Computed values

* K2NaNbSe4 (I-42m), (001) surface, 10.9 Å film: DFT (r2SCAN) computed bandgap energy 1.75 eV
* Sr₄Te₂BrCl₃ (Cm, monoclinic): hybrid DFT (HSE06) computed bandgap energy 3.83 eV